Simulation summary

| Compound | Space group | System | Method | Remark | Result |
|---|---|---|---|---|---|
| monoclinic RuLa4Se3 | No. 13 | - | r²SCAN+rVV10 | - | energy above the convex hull 18 meV per atom; cohesion energy 5.71 eV per atom; DOS at the Fermi level 0.56 per eV per atom; Sommerfeld constant without mass enhancement 10.56 mJ/(mol K²); mass density 6.53 g/cm³ |
| hexagonal GaPt2Si2 | No. 194 | - | DFT (r2SCAN) | - | energy above the convex hull 0.0 meV per atom; cohesion energy 5.35 eV per atom; DOS at the Fermi level 0.27 per eV per atom; Sommerfeld constant without mass enhancement 3.20 mJ/(mol K²); mass density 10.53 g/cm³; formation enthalpy with spin-orbit coupling -0.630 eV per atom |
| orthorhombic Co6MnCr5 | No. 65 | - | DFT (r2SCAN) | - | energy above the convex hull 168 meV per atom; cohesion energy 3.95 eV per atom; DOS at the Fermi level 0.59 per eV per atom; Sommerfeld constant without mass enhancement 16.7 mJ/(mol K²); mass density 8.11 g/cm³ |
| tetragonal V2HfC | No. 129 | double counting: fixed, bands: pbesol, kelvin: 600 | PBEsol+DMFT at 600 K with a fixed double counting | - | magnetic-ion contribution to the states at the poorer edge of the DMFT gap (0 if there is no gap or a wide band sets it) 0.00 %; electronic heat capacity coefficient by DMFT 12 mJ/(mol K²) |
| orthorhombic Fe5MnTi6 | No. 65 | - | DFT (r2SCAN) | - | energy above the convex hull 0.0 meV per atom; cohesion energy 4.77 eV per atom; DOS at the Fermi level 0.22 per eV per atom; Sommerfeld constant without mass enhancement 6.4 mJ/(mol K²); mass density 6.76 g/cm³ |
| ZrSc3Co8Al4 | Pm-3m | - | PBEsol+DMFT | - | coefficient of the T-linear term in the electronic heat capacity 52.00 mJ/(mol K²) |
| tetragonal MnSn2 (manganese distannide) | No. 140 | - | PBEsol, quasi-harmonic to first order, at constant pressure, with the electrons' part, if any | relaxed again to a volume 10% smaller than its try's | isobaric heat capacity Cp at room temperature (PBEsol) 75.6 J/(mol K) |
| WAlSi | P3212 | - | DFT (r2SCAN) | - | energy above the convex hull 0.0 meV per atom; cohesion energy 5.66 eV per atom; DOS at the Fermi level 0.49 per eV per atom; Sommerfeld constant without mass enhancement 3.48 mJ/(mol K²); mass density 9.34 g/cm³; formation enthalpy with spin-orbit coupling -0.234 eV per atom |